Computed values

orthorhombic Cu$_{8}$GaGe$_{2}$ [Immm]
functional: r2SCAN meta-GGA
states at the Fermi level per eV per atom of its element (Cu 3d): 0.11
states at the Fermi level per eV per atom of its element (Ga 4s): 0.11
states at the Fermi level per eV per atom of its element (Ga 4p): 0.37
states at the Fermi level per eV per atom of its element (Ge 4s): 0.054
states at the Fermi level per eV per atom of its element (Ge 4p): 0.47

orthorhombic Y$_{3}$Cu$_{2}$Zn$_{9}$ [Immm]
functional: r2SCAN meta-GGA
states at the Fermi level per eV per atom of its element (Y 4d): 1.24
states at the Fermi level per eV per atom of its element (Cu 3d): 0.092
states at the Fermi level per eV per atom of its element (Zn 3d): 0.011

tetragonal V$_{5}$FeRu$_{4}$ [P4/mmm]
functional: r2SCAN meta-GGA
states at the Fermi level per eV per atom of its element (V 3d): 1.45
states at the Fermi level per eV per atom of its element (Fe 3d): 0.72
states at the Fermi level per eV per atom of its element (Ru 4d): 0.55

tetragonal NbVNi$_{2}$ [P4/mmm]
functional: r2SCAN meta-GGA
states at the Fermi level per eV per atom of its element (Nb 4d): 0.79
states at the Fermi level per eV per atom of its element (V 3d): 1.30
states at the Fermi level per eV per atom of its element (Ni 3d): 0.68

hexagonal Sc$_{2}$Ru$_{12}$P$_{7}$ [P$\bar{6}$]
functional: r2SCAN meta-GGA
states at the Fermi level per eV per atom of its element (Sc 3d): 0.45
states at the Fermi level per eV per atom of its element (Ru 4d): 0.60
states at the Fermi level per eV per atom of its element (P 3p): 0.14

rhombohedral Mg$_{3}$NbFe$_{8}$ [R3m]
functional: r2SCAN meta-GGA
states at the Fermi level per eV per atom of its element (Nb 4d): 0.71
states at the Fermi level per eV per atom of its element (Fe 3d): 0.62

monoclinic La$_{2}$Ni$_{2}$Ga$_{3}$ [C2/m]
functional: r2SCAN meta-GGA
states at the Fermi level per eV per atom of its element (La 5d): 0.98
states at the Fermi level per eV per atom of its element (La 4f): 0.10
states at the Fermi level per eV per atom of its element (Ni 3d): 0.47
states at the Fermi level per eV per atom of its element (Ga 4s): 0.032
states at the Fermi level per eV per atom of its element (Ga 4p): 0.35

YCo4B4 [P42/nmc]
functional: r2SCAN meta-GGA
states at the Fermi level per eV per atom of its element (Y 4d): 0.29
states at the Fermi level per eV per atom of its element (Co 3d): 0.55
states at the Fermi level per eV per atom of its element (B 2p): 0.17